First-principles data

Compound, Symmetry, Method, Result
Sr2IrCuGa4, Amm2, r²SCAN, EFG Vzz (Cu) -2.03 ×10²¹ V/m²; absolute value of eQV_zz/h at the copper nucleus 10.8 MHz; highest Cu NQR frequency 5.43 MHz
BiCu2O3, C2/m, r²SCAN+U, EFG Vzz (Bi) -34.3 ×10²¹ V/m²; bismuth electric field gradient (EFG) asymmetry parameter 0.45; absolute value of eQV_zz/h at the bismuth nucleus 350 MHz; highest Bi NQR frequency 57.4 MHz
PbCd2O4, Pbam, r²SCAN, EFG Vzz (Pb) 17.3 ×10²¹ V/m²; lead electric field gradient (EFG) asymmetry parameter 0.85; EFG Vzz (Cd) -5.09 ×10²¹ V/m²; cadmium electric field gradient (EFG) asymmetry parameter 0.30
MgTi2In2, P4/mbm, r²SCAN, EFG Vzz (Mg) 0.15 ×10²¹ V/m²; magnesium electric field gradient (EFG) asymmetry parameter 0.00; absolute value of eQV_zz/h at the magnesium nucleus 0.713 MHz; highest Mg NQR frequency 0.214 MHz; EFG Vzz (Ti) -4.74 ×10²¹ V/m²; titanium electric field gradient (EFG) asymmetry parameter 0.50
NaYbAs2O7, C2, r²SCAN, EFG Vzz (Na) 1.62 ×10²¹ V/m²; sodium electric field gradient (EFG) asymmetry parameter 0.42; absolute value of eQV_zz/h at the sodium nucleus 4.08 MHz; highest Na NQR frequency 2.10 MHz; EFG Vzz (As) 13.1 ×10²¹ V/m²; arsenic electric field gradient (EFG) asymmetry parameter 0.10
ScMgZrAg, P4mm, r²SCAN, EFG Vzz (Sc) -0.43 ×10²¹ V/m²; scandium electric field gradient (EFG) asymmetry parameter 0.00; absolute value of eQV_zz/h at the scandium nucleus 2.31 MHz; highest Sc NQR frequency 0.495 MHz; EFG Vzz (Mg) -0.42 ×10²¹ V/m²; magnesium electric field gradient (EFG) asymmetry parameter 0.00
2H-silver nickelate, P63/mmc, r²SCAN+U, EFG Vzz (Ag) -17.1 ×10²¹ V/m²; silver electric field gradient (EFG) asymmetry parameter 0.00; EFG Vzz (Ni) 0.06 ×10²¹ V/m²; nickel electric field gradient (EFG) asymmetry parameter 0.00; absolute value of eQV_zz/h at the nickel nucleus 0.241 MHz; highest Ni NQR frequency 0.120 MHz
Zn2Ga, I4/mmm, r²SCAN, EFG Vzz (Zn) -6.60 ×10²¹ V/m²; zinc electric field gradient (EFG) asymmetry parameter 0.00; absolute value of eQV_zz/h at the zinc nucleus 19.5 MHz; highest Zn NQR frequency 5.84 MHz; EFG Vzz (Ga) -10.7 ×10²¹ V/m²; gallium electric field gradient (EFG) asymmetry parameter 0.00
Ca2Ir4ZnAs3, P-4m2, r²SCAN, EFG Vzz (Ca) 1.03 ×10²¹ V/m²; calcium electric field gradient (EFG) asymmetry parameter 0.24; absolute value of eQV_zz/h at the calcium nucleus 1.01 MHz; highest Ca NQR frequency 0.215 MHz; EFG Vzz (Zn) -0.04 ×10²¹ V/m²
SmNi2B2, C2/c, r²SCAN, EFG Vzz (Ni) -2.61 ×10²¹ V/m²; nickel electric field gradient (EFG) asymmetry parameter 0.57; absolute value of eQV_zz/h at the nickel nucleus 10.2 MHz; highest Ni NQR frequency 5.37 MHz; EFG Vzz (B) 0.82 ×10²¹ V/m²; boron electric field gradient (EFG) asymmetry parameter 0.56
Rb3K2CuSb2, R-3m, r²SCAN+rVV10, EFG Vzz (K) 0.98 ×10²¹ V/m²; potassium electric field gradient (EFG) asymmetry parameter 0.00; absolute value of eQV_zz/h at the potassium nucleus 1.43 MHz; highest K NQR frequency 0.717 MHz; EFG Vzz (Cu) -8.79 ×10²¹ V/m²; copper electric field gradient (EFG) asymmetry parameter 0.00
ordered Hf0.5Ti0.5O2, I41md, r²SCAN, EFG Vzz (Hf) 21.5 ×10²¹ V/m²; hafnium electric field gradient (EFG) asymmetry parameter 0.34; absolute value of eQV_zz/h at the hafnium nucleus 1752 MHz; highest Hf NQR frequency 371 MHz; EFG Vzz (Ti) 3.43 ×10²¹ V/m²; titanium electric field gradient (EFG) asymmetry parameter 0.68
YPd2Zn2, I4/mmm, r²SCAN, EFG Vzz (Zn) -1.39 ×10²¹ V/m²; zinc electric field gradient (EFG) asymmetry parameter 0.00; absolute value of eQV_zz/h at the zinc nucleus 4.11 MHz; highest Zn NQR frequency 1.23 MHz
Pd7GaP2, I4/mmm, r²SCAN, EFG Vzz (Ga) -0.78 ×10²¹ V/m²; gallium electric field gradient (EFG) asymmetry parameter 0.00; absolute value of eQV_zz/h at the gallium nucleus 3.21 MHz; highest Ga NQR frequency 1.61 MHz; EFG Vzz (P) -0.50 ×10²¹ V/m²; phosphorus electric field gradient (EFG) asymmetry parameter 0.00
BaPt2Cu, R-3m, r²SCAN, EFG Vzz (Ba) -16.3 ×10²¹ V/m²; barium electric field gradient (EFG) asymmetry parameter 0.00; absolute value of eQV_zz/h at the barium nucleus 92.8 MHz; highest Ba NQR frequency 46.4 MHz; EFG Vzz (Cu) 4.72 ×10²¹ V/m²; copper electric field gradient (EFG) asymmetry parameter 0.00
ScNb2Ru3, P4/mmm, r²SCAN, EFG Vzz (Sc) -0.32 ×10²¹ V/m²; scandium electric field gradient (EFG) asymmetry parameter 0.00; absolute value of eQV_zz/h at the scandium nucleus 1.69 MHz; highest Sc NQR frequency 0.363 MHz; EFG Vzz (Nb) 0.80 ×10²¹ V/m²; niobium electric field gradient (EFG) asymmetry parameter 0.00
La3Ni7Ru2, R-3m, r²SCAN, EFG Vzz (Ru) -2.43 ×10²¹ V/m²; ruthenium electric field gradient (EFG) asymmetry parameter 0.00; absolute value of eQV_zz/h at the ruthenium nucleus 27.0 MHz; highest Ru NQR frequency 8.11 MHz
ScAu2, I4/mmm, r²SCAN, EFG Vzz (Sc) -0.13 ×10²¹ V/m²; scandium electric field gradient (EFG) asymmetry parameter 0.00; absolute value of eQV_zz/h at the scandium nucleus 0.674 MHz; highest Sc NQR frequency 0.144 MHz
Cs4CaCl6, R-3c, r²SCAN+rVV10, EFG Vzz (Ca) -0.034 ×10²¹ V/m²; calcium electric field gradient (EFG) asymmetry parameter 0.00; absolute value of eQV_zz/h at the calcium nucleus 0.034 MHz; highest Ca NQR frequency 0.007 MHz; EFG Vzz (Cl) 2.07 ×10²¹ V/m²; chlorine electric field gradient (EFG) asymmetry parameter 0.48
CaPd4CuSn2, R-3m, r²SCAN, EFG Vzz (Ca) -1.16 ×10²¹ V/m²; calcium electric field gradient (EFG) asymmetry parameter 0.00; absolute value of eQV_zz/h at the calcium nucleus 1.14 MHz; highest Ca NQR frequency 0.244 MHz; EFG Vzz (Cu) -1.38 ×10²¹ V/m²; copper electric field gradient (EFG) asymmetry parameter 0.00
Na2U2HfSe6, C2/m, r²SCAN+rVV10, EFG Vzz (Na) -0.21 ×10²¹ V/m²; sodium electric field gradient (EFG) asymmetry parameter 0.08; absolute value of eQV_zz/h at the sodium nucleus 0.519 MHz; highest Na NQR frequency 0.260 MHz; EFG Vzz (Hf) -5.21 ×10²¹ V/m²; hafnium electric field gradient (EFG) asymmetry parameter 0.57
Rh2MnAl, P4/mmm, r²SCAN, EFG Vzz (Rh) 0.58 ×10²¹ V/m²; rhodium electric field gradient (EFG) asymmetry parameter 0.80; EFG Vzz (Mn) -0.47 ×10²¹ V/m²; manganese electric field gradient (EFG) asymmetry parameter 0.00; absolute value of eQV_zz/h at the manganese nucleus 3.72 MHz; highest Mn NQR frequency 1.12 MHz
CrNiRh2, P4/mmm, r²SCAN, EFG Vzz (Cr) -1.52 ×10²¹ V/m²; chromium electric field gradient (EFG) asymmetry parameter 0.00; absolute value of eQV_zz/h at the chromium nucleus 5.50 MHz; highest Cr NQR frequency 2.75 MHz; EFG Vzz (Ni) -1.89 ×10²¹ V/m²; nickel electric field gradient (EFG) asymmetry parameter 0.00
Y5HfP6, C2/m, r²SCAN, EFG Vzz (Hf) 0.30 ×10²¹ V/m²; hafnium electric field gradient (EFG) asymmetry parameter 0.33; absolute value of eQV_zz/h at the hafnium nucleus 24.5 MHz; highest Hf NQR frequency 5.19 MHz
YPd2Al2, I4/mmm, r²SCAN, EFG Vzz (Y) 6.64 ×10²¹ V/m²; yttrium electric field gradient (EFG) asymmetry parameter 0.00; EFG Vzz (Pd) -2.70 ×10²¹ V/m²; palladium electric field gradient (EFG) asymmetry parameter 0.00; absolute value of eQV_zz/h at the palladium nucleus 43.1 MHz; highest Pd NQR frequency 12.9 MHz
CaAgCuF6, P-1, r²SCAN+U, EFG Vzz (Ca) 3.16 ×10²¹ V/m²; calcium electric field gradient (EFG) asymmetry parameter 0.13; absolute value of eQV_zz/h at the calcium nucleus 3.12 MHz; highest Ca NQR frequency 0.667 MHz; EFG Vzz (Cu) -21.1 ×10²¹ V/m²; copper electric field gradient (EFG) asymmetry parameter 0.04
Hf3Ti3CoAs2, P-62m, r²SCAN, EFG Vzz (As) -3.50 ×10²¹ V/m²; arsenic electric field gradient (EFG) asymmetry parameter 0.00; absolute value of eQV_zz/h at the arsenic nucleus 26.3 MHz; highest As NQR frequency 13.1 MHz
BaMgRuIn2, P4/mmm, r²SCAN, EFG Vzz (Ba) 1.26 ×10²¹ V/m²; barium electric field gradient (EFG) asymmetry parameter 0.00; absolute value of eQV_zz/h at the barium nucleus 7.21 MHz; highest Ba NQR frequency 3.61 MHz; EFG Vzz (Mg) -3.78 ×10²¹ V/m²; magnesium electric field gradient (EFG) asymmetry parameter 0.00
Y3MgRh4, R-3m, r²SCAN, EFG Vzz (Mg) -0.18 ×10²¹ V/m²; magnesium electric field gradient (EFG) asymmetry parameter 0.00; absolute value of eQV_zz/h at the magnesium nucleus 0.857 MHz; highest Mg NQR frequency 0.257 MHz
Zr4AuC2Bi, P-6m2, r²SCAN, EFG Vzz (Bi) -59.7 ×10²¹ V/m²; bismuth electric field gradient (EFG) asymmetry parameter 0.00; absolute value of eQV_zz/h at the bismuth nucleus 609 MHz; highest Bi NQR frequency 102 MHz
Mg2Pd2Pt4P, I4/mmm, r²SCAN, EFG Vzz (Mg) -0.26 ×10²¹ V/m²; magnesium electric field gradient (EFG) asymmetry parameter 0.00; absolute value of eQV_zz/h at the magnesium nucleus 1.24 MHz; highest Mg NQR frequency 0.373 MHz; EFG Vzz (P) 1.89 ×10²¹ V/m²; phosphorus electric field gradient (EFG) asymmetry parameter 0.00
hexagonal rhenium diboride, P63/mmc, r²SCAN, EFG Vzz (Re) -31.9 ×10²¹ V/m²; rhenium electric field gradient (EFG) asymmetry parameter 0.00; absolute value of eQV_zz/h at the rhenium nucleus 1499 MHz; highest Re NQR frequency 450 MHz; EFG Vzz (B) -0.61 ×10²¹ V/m²; boron electric field gradient (EFG) asymmetry parameter 0.00